Computed values

With DFT (r2SCAN), we obtain for BiCuO2 (C2/m) an E_hull of 100 meV/atom, a cohesion energy of 3.88 eV per atom, a crystallographic density D_x of 7.35 g/cm³ and a heat of formation with spin-orbit effects included of -0.806 eV per atom. Calculations on Mn2ZrO6 (C2/m) with r2SCAN+U yield an elastic stiffness C44 of 112 GPa, an elastic stiffness C55 of 127 GPa, an elastic stiffness C66 of 58.6 GPa, an elastic stiffness C15 of 3.0 GPa, an elastic stiffness C25 of 20.3 GPa and an elastic stiffness C35 of -39.9 GPa. Calculations on Ca5Mg12Al12 (I-43m) with r2SCAN, from the optical spectrum yield a Drude plasma energy ħω_p of 3.27 eV. Calculations on free carriers (electrons) in SnSb2Te4 (R-3m) with r2SCAN + SOC (remark: The undoped crystal's own electrons and holes change the coefficient by 10 μV/K or more up to 10¹⁸ per cm³ at 300 K, up to 10¹⁹ at 600 K and up to 10²⁰ at 900 K, and the second set's often at heavier doping and lower temperature too. Those values, of which some even have their sign reversed, hang on the gap, and on giving electrons and holes the same relaxation time. r2SCAN usually makes a gap too narrow. HSE06 gives these bands a gap of 0.12 eV) yield an absolute Seebeck coefficient S(T = 900 K) at doping level N = 1e+18 cm⁻³ of 81 uV/K, an absolute Seebeck coefficient S(T = 900 K) at doping level N = 1e+20 cm⁻³ of -172 uV/K and an absolute Seebeck coefficient S(T = 900 K) at doping level N = 1e+21 cm⁻³ of -140 uV/K. Calculations on HfAg9 (C2/m) with DFT (r2SCAN) yield an electric field gradient V_zz at Hf of -9.70 ×10²¹ V/m², an electric field gradient asymmetry η at the hafnium nucleus of 0.92, a modulus of the hafnium nuclear quadrupole coupling e²Qq/h of 790 MHz and a Hf NQR frequency ν_NQR (highest line) of 154 MHz. With r2SCAN with HSE06 band edges, we obtain for Li on the Ca site (LiCa) in Sr2CaMoO6 (P21/c) (optimal growth conditions for forming the defect) an E_f(q = +1, E_F = E_VBM) of 0.28 eV, an E_f(q = 0, E_F = E_VBM) of 1.22 eV and an E_f(q = -1, E_F = E_VBM) of 2.35 eV. With DFT (PBEsol), we obtain for SrAg2SnS3Se (P2) a ΔE vs. P1 order of 0.230 meV/atom. Calculations on S on the O site (SO) in a-Zr–O (33.3 at.% Zr and 66.7 at.% O) with hybrid DFT (HSE06) (remark: this method failed its lab check; a learned potential made the glass) yield a site-to-site standard deviation of the ε(+2/+1) transition level relative to the valence band maximum of 0.38 eV, a site-to-site standard deviation of the ε(+1/0) transition level relative to the valence band maximum of 0.39 eV, a site-to-site standard deviation of the ε(0/-1) transition level relative to the valence band maximum of 0.18 eV and a site-to-site standard deviation of the ε(+2/0) transition level relative to the valence band maximum of 0.36 eV.